Computed values

crystal, symmetry, method, result
triclinic FeSi₄P₄, "P1, No. 1", GGA-PBEsol, unit cell volume (Z = 1) 140.5 Å³; volume per atom 15.61 Å³
rock salt potassium hydride, -, GGA-PBE, unit cell volume (8 atoms) 185.0 Å³; volume per atom 23.12 Å³
Rh3P3I4Cl2, Cm, r2SCAN+D3(BJ), unit cell volume 579.2 Å³; number of formula units Z 2
tetragonal HfNbO₄, "I4̄m2, No. 119", GGA-PBEsol, unit cell volume (12 atoms) 161.4 Å³
orthorhombic K₂NaLiTeSe, "I2₁2₁2₁, No. 24", Hartree-Fock, unit cell volume (24 atoms) 790.8 Å³
Ga5AlN6, P3m1, GGA-PBEsol, unit cell volume (12 atoms) 134.8 Å³; volume per atom 11.24 Å³
Na3Ag5Br8, R-3m, r2SCAN+rVV10, unit cell volume (hexagonal axes) 1166 Å³; number of formula units Z 3
cubic B₄P₃N, "P4̄3m, No. 215", GGA-PBEsol, unit cell volume 80.22 Å³; number of atoms in the cell 8